Simulation summary

| Compound | Symmetry | Functional | Remark | Result |
|---|---|---|---|---|
| YMgSb2 | P4/nmm | r²SCAN+rVV10 | - | shear modulus of elasticity 34.3 GPa; tensile modulus 86.2 GPa; Poisson's ratio σ 0.26; density ρ 5.79 g cm⁻³; hydrostatic bulk modulus 59.3 GPa; universal anisotropy factor AU 0.15 |
| a-Te0.53As0.35S0.12 | - | r²SCAN+rVV10 | a learned potential made the glass; this method failed its lab check; its conductivities tend to be low | κAF(100 K) 0.123 W m⁻¹ K⁻¹; κAF(150 K) 0.128 W m⁻¹ K⁻¹; κAF(200 K) 0.130 W m⁻¹ K⁻¹; κAF(250 K) 0.131 W m⁻¹ K⁻¹; κAF(400 K) 0.132 W m⁻¹ K⁻¹; κAF(500 K) 0.132 W m⁻¹ K⁻¹ |